Computed values

MnW5Nb6 in Immm, orthorhombic / r²SCAN / unit cell volume: 400.1 Å³ / number of formula units Z: 2